DFT results

Ca(OH)2(0001)/TiC(100) interface | r2SCAN+rVV10 (remark: an idealized interface; this method failed its lab check) | high-frequency (clamped-ion) inverse interface capacitance 1.6 m²/F | ΔEOT in the optical (ion-clamped) limit 0.6 angstrom